Simulation summary

With r2SCAN, we obtain for the (001) surface of MnIn2Zr2S6 [C2/m] (ending in half a plane of In over 3 S) a computed gap at face of 0.63 eV.
With HSE06, we obtain for Ga₈P₄As₃Sb [P3m1] (-1% uniaxial strain along [11-20]) a computed smallest direct gap of 0.374 eV.
Calculations on In₂GeTe₄ [I4̄2m] with r²SCAN with spin–orbit coupling (remark: The undoped crystal's own electrons and holes change the coefficient by 10 μV/K or more up to 10¹⁹ per cm³ at 300 K, up to 10²⁰ at 600 K and up to 10²⁰ at 900 K, and the second set's often at heavier doping and lower temperature too. Those values, of which some even have their sign reversed, hang on the gap, and on giving electrons and holes the same relaxation time. r2SCAN usually makes a gap too narrow. HSE06 gives these bands a gap of 0.29 eV) yield a undoped Seebeck coefficient with scattering by density of states (300 K) of -101 μV/K, a undoped Seebeck coefficient with scattering by density of states (600 K) of -96 μV/K and a undoped Seebeck coefficient with scattering by density of states (900 K) of -80 μV/K.
With HSE06, we obtain for the Na vacancy (VNa) in Na₂PdO₂ [Immm] (remark: further charges may be stable) a transition level above valence band (0/-1) of 0.59 eV and a transition level below conduction band (0/-1) of 2.52 eV.
With HSE06 with spin–orbit coupling, we obtain for holes in Sr4MgRe2O12 [R-3m] a Seebeck coefficient at 300 K (doping 1e+18 per cm³) of 756 μV/K, a Seebeck coefficient at 300 K (doping 1e+19 per cm³) of 558 μV/K, a Seebeck coefficient at 300 K (doping 1e+20 per cm³) of 362 μV/K and a Seebeck coefficient at 300 K (doping 1e+21 per cm³) of 178 μV/K.
With r2SCAN, we obtain for Mn2Pd4InSb [R-3m] a shear modulus of 29.2 GPa, a Young's modulus of 81.6 GPa, a Poisson ratio of 0.40, a density of 9.78 g/cm³, a hydrostatic bulk modulus of 135 GPa and a universal anisotropy index of 8.7.
With r2SCAN, we obtain for ScPtZn₄ [P6/mmm] a plasma frequency of 5.02 eV, a rms Fermi velocity of 6.04 ×10⁵ m/s, a resistivity times mean free path of 13.0 ×10⁻¹⁶ Ω m², a lowest plasma frequency of 4.95 eV, a highest plasma frequency of 5.15 eV and a resistivity times mean free path along best axis of 12.7 ×10⁻¹⁶ Ω m².
With r²SCAN+rVV10, we obtain for Y₂SiBr₂ [P3̄m1] a formation energy of -1.60 eV/atom.
Calculations on Au₆ZnSn [C2/m] with r2SCAN yield a plasma frequency of 7.15 eV, a rms Fermi velocity of 10.1 ×10⁵ m/s, a resistivity times mean free path of 10.2 ×10⁻¹⁶ Ω m², a lowest plasma frequency of 6.60 eV, a highest plasma frequency of 7.55 eV and a resistivity times mean free path along best axis of 9.34 ×10⁻¹⁶ Ω m².
With r2SCAN, we obtain for LiBaAlF₆ [P2₁/c] an electron mass (along b) of 0.53 m_e, an electron mass (at 7° from the normal to the bc plane) of 0.59 m_e and an electron mass (at 7° from c) of 0.65 m_e.
With r2SCAN, we obtain for LaTa₄O₁₂ [Im3̄m] a states at the Fermi level per eV per atom of its element (La 5d) of 0.006, a states at the Fermi level per eV per atom of its element (La 4f) of 0.014, a states at the Fermi level per eV per atom of its element (Ta 5d) of 0.006 and a states at the Fermi level per eV per atom of its element (O 2p) of 0.27.
Calculations on C₇H₁₁N₃O₃ [P1̄] with r²SCAN+rVV10 yield an energy above hull of 325 meV/atom, a cohesive energy of 4.48 eV/atom and a density of 1.47 g/cm³.